We ran r2SCAN+rVV10 on orthorhombic Rb₂AuBi [Cmcm] and found that its electron density of states mass is 0.25 m_e, its effective density of conduction states at 300 K is 3.2e+18 per cm³, its distance to the next conduction band is 0.12 eV, its hole mass is 2.0 m_e, its hole density of states mass is 3.3 m_e and its effective density of valence states at 300 K is 1.5e+20 per cm³.
We ran r²SCAN on CaTa2O6 [Pnma] and found that its electron density of states mass is 2.0 m_e, its effective density of conduction states at 300 K is 7.2e+19 per cm³, its distance to the next conduction band is 0.07 eV, its hole mass is 6.5 m_e, its hole density of states mass is 9.4 m_e and its effective density of valence states at 300 K is 7.2e+20 per cm³.
When RbK5As2 [P3m1] is calculated with r2SCAN+rVV10, the electron density of states mass is 0.16 m_e, the effective density of conduction states at 300 K is 1.6e+18 per cm³, the distance to the next conduction band is 2.34 eV, the hole mass is 4.2 m_e, the hole density of states mass is 11 m_e and the effective density of valence states at 300 K is 9.5e+20 per cm³.
When δ-strontium metasilicate is calculated with r²SCAN, the electron density of states mass is 0.49 m_e, the effective density of conduction states at 300 K is 8.5e+18 per cm³, the distance to the next conduction band is 1.20 eV, the hole mass is 3.4 m_e, the hole density of states mass is 7.1 m_e and the effective density of valence states at 300 K is 4.7e+20 per cm³.
We ran r2SCAN+rVV10 on monoclinic Hg₂As₃Cl [C2/c] and found that its electron density of states mass is 0.75 m_e, its effective density of conduction states at 300 K is 1.6e+19 per cm³, its distance to the next conduction band is 0.90 eV, its hole mass is 0.66 m_e, its hole density of states mass is 1.6 m_e and its effective density of valence states at 300 K is 5.3e+19 per cm³.
We ran r2SCAN+rVV10 on rhombohedral InTaCl₆ [R3̄m] and found that its electron density of states mass is 8.8 m_e, its effective density of conduction states at 300 K is 6.6e+20 per cm³, its distance to the next conduction band is 0.00 eV, its hole mass is 1.1 m_e, its hole density of states mass is 3.3 m_e and its effective density of valence states at 300 K is 1.5e+20 per cm³.
We ran r²SCAN on tetragonal Ra₂AgScO₄ [P4/mmm] and found that its electron density of states mass is 4.6 m_e, its effective density of conduction states at 300 K is 2.5e+20 per cm³, its distance to the next conduction band is 1.08 eV, its hole mass is 1.3 m_e, its hole density of states mass is 2.0 m_e and its effective density of valence states at 300 K is 7.3e+19 per cm³.
We ran r2SCAN+U on tetragonal MgGaTiO₄ [P4₁22] and found that its electron density of states mass is 5.2 m_e, its effective density of conduction states at 300 K is 3e+20 per cm³, its distance to the next conduction band of its spin is 0.01 eV, its hole mass is 5.2 m_e, its hole density of states mass is 9.6 m_e and its effective density of valence states at 300 K is 7.4e+20 per cm³.